Computed values

DFT-PBEsol predicts that HfZr5Au2N2 (space group I4/mmm) (remark: doubtful: the cell and its end members may not have kept one structure) has a ΔH_mix relative to Hf3AuN (Pm-3m) and Zr3AuN (Pm-3m) of -1.447 meV/atom.